Calculated properties

## BaMgSe2 (P4/mmm)
vdW-DF3-opt1 results
remark: doubtful: the cell and its end members may not have kept one structure
energy of mixing ΔE_mix (reference states: MgSe and BaSe, both in space group Fm-3m): 299.6 meV/atom